Simulation summary

Calculations on ScNbNi2Sn2 [R3m] with perturbation theory (r2SCAN) yield an electronic permittivity, as AMSET was given it of 20.9.

With perturbation theory (r2SCAN), we obtain for TlBrF [Pm] an electronic permittivity, as AMSET was given it of 4.0.

With perturbation theory (r2SCAN), we obtain for SnGeTe2 [R3m] (temperature: 900, bands: hse06, carriers: holes, doping: 19) an electronic permittivity, as AMSET was given it of 32.2.